Simulation summary

Within HSE06, Si→Te substitution at the CoSi₂(001)/Si(001) interface (7-fold coordination model) (1.69×10¹⁴ per cm²) (remark: the contact is strongly strained; a lone dopant may differ; an idealized interface; the same calculation in r2SCAN failed its lab check) is found to have an energy relative to the main interface site (in place of Si, in the interior of Si) of 1.41 eV, an energy relative to the main interface site (in place of Si, in the third atomic layer of Si) of 0.57 eV, an energy relative to the main interface site (in place of Si, in the second atomic layer of CoSi2) of 0.00 eV and an energy relative to the main interface site (in place of Si, in the interior of CoSi2) of 1.12 eV. Within r2SCAN, In in place of Ge at the interface of Al(001) on Ge(001) (1.55×10¹⁴ per cm²) (remark: an idealized interface; this method failed its lab check) is found to have an energy relative to the main interface site (in place of Ge, in the interior of Ge) of 0.81 eV, an energy relative to the main interface site (in place of Ge, in the sixth atomic layer of Ge) of 0.68 eV, an energy relative to the main interface site (in place of Ge, in the third atomic layer of Ge) of 0.50 eV, an energy relative to the main interface site (in place of Ge, in the second atomic layer of Ge) of 0.00 eV, an energy relative to the main interface site (in place of Ge, in the first atomic layer of Ge) of 0.16 eV and an energy relative to the main interface site (in place of Al, in the interior of Al) of 0.91 eV. the B-on-Ga or B-on-In substitutional defect at the interface of In₀.₅Ga₀.₅As on (001) InP (1.43×10¹⁴ per cm²) was studied in r2SCAN, where its energy relative to the main interface site (in place of In, in the interior of InP) equals 0.11 eV, its energy relative to the main interface site (in place of In, in the seventh atomic layer of InP) equals 0.10 eV, its energy relative to the main interface site (in place of In, in the third atomic layer of InP) equals 0.00 eV, its energy relative to the main interface site (in place of In, in the first atomic layer of InP) equals 0.02 eV, its energy relative to the main interface site (in place of Ga, in the second atomic layer of In0.5Ga0.5As) equals 0.09 eV and its energy relative to the main interface site (in place of In, in the interior of In0.5Ga0.5As) equals 0.19 eV.